First-principles data

r2SCAN run on Ga4In5Cd (space group P4/mmm) finished: permittivity at 633 nm (ε1) = -47, permittivity at 633 nm (ε2) = 18
r2SCAN run on ZnNb4C2 (space group Cmcm) finished: permittivity at 633 nm (ε1) = 3.5, permittivity at 633 nm (ε2) = 22
r2SCAN run on NiNbZrP (space group P2_1/m) finished: permittivity at 633 nm (ε1) = 5.8, permittivity at 633 nm (ε2) = 17
r2SCAN run on Rh3Ru3Ta2 (space group Pmmm) finished: permittivity at 633 nm (ε1) = 8.3, permittivity at 633 nm (ε2) = 29
r2SCAN run on RhW2Ta3 (space group P4/mmm) finished: permittivity at 633 nm (ε1) = -3.6, permittivity at 633 nm (ε2) = 34
r2SCAN+rVV10 run on Au2Sr2Sb (space group C2/m) finished: permittivity at 633 nm (ε1) = 6.1, permittivity at 633 nm (ε2) = 13
r2SCAN run on In3Pt2NiSc3 (space group P-62m) finished: permittivity at 633 nm (ε1) = 2.7, permittivity at 633 nm (ε2) = 26
r2SCAN run on ZnRh3La2P4 (space group P-4m2) finished: permittivity at 633 nm (ε1) = 3.0, permittivity at 633 nm (ε2) = 13
r2SCAN run on GaZr2 (space group I4/mcm) finished: permittivity at 633 nm (ε1) = 1.2, permittivity at 633 nm (ε2) = 16
r2SCAN run on Y4NSe2S (space group P2/m) finished: permittivity at 633 nm (ε1) = -2.4, permittivity at 633 nm (ε2) = 7.7
r2SCAN run on Sn3Au4MgSr2 (space group P-4m2) finished: permittivity at 633 nm (ε1) = -2.2, permittivity at 633 nm (ε2) = 17
r2SCAN run on SnGa2Pt8 (space group C2/m) finished: permittivity at 633 nm (ε1) = -5.7, permittivity at 633 nm (ε2) = 21